DFT results

rock-salt SrTe [Fm-3m], +1.6% biaxial strain in the (001) plane, other dimensions held; WC; harmonic mean of the directional hole effective masses 0.336 mₑ; energy relative to the unstrained structure 4.759 meV/atom; mean in-plane normal stress in the tension-positive convention 1.414 GPa